Task: estimate the r²SCAN result for La5Co2Ge (#140).
Answer: C11 66.2 GPa, C12 38.4 GPa, C13 34.1 GPa, C33 68.5 GPa, C44 7.5 GPa and C66 16.2 GPa

Task: estimate the r²SCAN+U result for CaMnTeO6 (P312).
Answer: C11 271 GPa, C12 112 GPa, C13 61.6 GPa, C33 130 GPa, C44 49.6 GPa and C15 -14.5 GPa

Q: What does r²SCAN give for HfTa3Co2 (Fmm2)?
A: The C11 is 336 GPa, the C12 is 133 GPa, the C13 is 140 GPa, the C22 is 294 GPa, the C23 is 210 GPa and the C33 is 297 GPa.

Q: What does r²SCAN+U give for NaVSi2O6 (C2/c)?
A: The C11 is 228 GPa, the C12 is 93.1 GPa, the C13 is 54.8 GPa, the C22 is 210 GPa, the C23 is 64.1 GPa and the C33 is 289 GPa.